When Ba₂SeCl₂ (space group P3̄m1) is calculated with r2SCAN+rVV10, the splitting of the top two valence bands is 0.00 eV.

We ran r²SCAN on Na₂ZrSe₃ (space group C2/m) and found that its splitting of the top two valence bands is 0.00 eV.

When Pb3MgNb2O9 (space group Cm) is calculated with r²SCAN, the splitting of the top two valence bands is 0.16 eV.

When LiY₅Se₈ (space group F4̄3m) is calculated with r2SCAN+rVV10, the splitting of the top two valence bands is 0.00 eV.

When Cs₂In₂Bi₂O (space group C2/m) is calculated with r2SCAN+rVV10, the splitting of the top two valence bands is 0.00 eV.

We ran r2SCAN+rVV10 on C₆H₆NO₆P (space group P2₁) and found that its splitting of the top two valence bands is 0.02 eV.

We ran r2SCAN+rVV10 on K3Na3CdBr8 (space group R-3m) and found that its splitting of the top two valence bands is 0.00 eV.

We ran r2SCAN+rVV10 on Sr₃LaBi₃ (space group P2₁3) and found that its splitting of the top two valence bands is 0.00 eV.

When Fr₂HCl (space group R3̄m) is calculated with r2SCAN+rVV10, the splitting of the top two valence bands is 2.21 eV.

When LaZn₃P₃ (space group Pnma) is calculated with r²SCAN, the splitting of the top two valence bands is 0.00 eV.

When BaPbHgO₂I₂ (space group Cm) is calculated with r2SCAN+rVV10, the splitting of the top two valence bands is 0.12 eV.

When CsInP₂O₇ (cesium indium pyrophosphate) (space group P2₁/c) is calculated with r²SCAN, the splitting of the top two valence bands is 0.00 eV.